DFT results

BaCdSe4Sn2 in C2/m, No. 12 | PBEsol | cell volume (16 atoms) 443.5 Å³